Simulation summary

Within r²SCAN, F8Li2SrTh in I-4 is found to have an elastic constant (C11) of 91.0 GPa, an elastic constant (C12) of 48.6 GPa, an elastic constant (C13) of 53.3 GPa, an elastic constant (C33) of 129 GPa, an elastic constant (C44) of 30.4 GPa and an elastic constant (C66) of 25.6 GPa.
CdSe3TeZn3 in P3m1 was studied in HSE, where its calculated band gap equals 0.7 eV.
BrGeTe in C2/m was studied in r²SCAN+rVV10 shifted to the HSE06 gap, where its refractive index at long wavelengths equals 3.19, its electronic permittivity equals 10.2, its refractive index at 589 nm equals 4.20, its birefringence at long wavelengths equals 0.990, its birefringence at 589 nm equals 2.822 and its onset of direct absorption at 1 per μm equals 1.70 eV.
Er on Ba's site in Ba2VN3 in Cmce (site 8f at 0 0.14 0.58, in the growth that favours it most) was studied in r²SCAN with HSE06 band edges (remark: further charges may be stable), where its formation energy with Fermi level at valence band top (charge +1) equals -0.81 eV and its formation energy with Fermi level at valence band top (charge 0) equals 1.57 eV.
Within r²SCAN+rVV10, In2SSn in I-42d (T/K = 300) is found to have a lattice thermal conductivity of 4.3 W/(m K), an isotopically pure lattice thermal conductivity of 4.4 W/(m K), a lattice thermal conductivity in 100 nm grains of 2.3 W/(m K), a lattice thermal diffusivity of 3.3 mm²/s, an isochoric heat capacity of 1.30 MJ/(m³ K) and a heat capacity weighted anharmonic linewidth percent of frequency of 1.8.
Ba2HIO in C2/m was studied in r²SCAN+rVV10, where its electron density of states mass equals 1.5 m_e, its effective density of conduction states at 300 K equals 4.6e+19 per cm³, its distance to the next conduction band equals 0.65 eV, its hole mass equals 3.0 m_e, its hole density of states mass equals 5.5 m_e and its effective density of valence states at 300 K equals 3.2e+20 per cm³.
Within BEEF-vdW, Ag3Pt2Sr in P6/mmm is found to have a calculated band gap of 0.0 eV.
Within r²SCAN+rVV10, C5H4CdN2O5 in P21/c is found to have a calculated least direct gap of 3.31 eV.
Ga2S3 in P21/c was studied in r²SCAN, where its electron mass (at 11° from a) equals 0.54 m_e, its electron mass (at 11° from the normal to the ab plane) equals 0.98 m_e and its electron mass (along b) equals 1.6 m_e.
Ag2MnS6Sb2 in C2/m was studied in r²SCAN, where its rms displacement along one axis at 298 K (Ag) equals 0.133 Å, its rms displacement along one axis at 298 K (Mn) equals 0.118 Å, its rms displacement along one axis at 298 K (Sb) equals 0.104 Å and its rms displacement along one axis at 298 K (S) equals 0.119 Å.
Fe2KSe3 in Cmcm was studied in r²SCAN, where its mean on site force constant (K) equals 11 N/m, its mean on site force constant (Fe) equals 163 N/m and its mean on site force constant (Se) equals 114 N/m.
Within r²SCAN, LaNi3 in R-3m is found to have a calculated band gap of 0.0 eV.
The (010) face of MoO6Zr2 in P-1 (outermost layer Zr, subsurface O) was studied in r²SCAN+U, where its outer atoms move out from slab middle (Zr) equals -0.53 Å.
Within r²SCAN+rVV10, CePbS4Tl2 in P2/m is found to have an electrons per atom (filled shells, Ce 5d) of 2.1, an electrons per atom (filled shells, Ce 4f) of 1.0, a band centre from the valence band top (filled shells, Ce 4f) of -1.46 eV, an electrons per atom (filled shells, S 3p) of 4.5 and a band centre from the valence band top (filled shells, S 3p) of -2.40 eV.
Within r²SCAN+rVV10, melt-quenched amorphous ZrHfTiLuOx (Zr:Hf:Ti:Lu = 46:24:16:14) (remark: a learned potential made the glass) is found to have an electronic dielectric constant of 4.58 and a static dielectric constant of 20.8.
Pb on top of InAlAs2(110) was studied in r²SCAN, where its interface energy equals 0.54 J/m².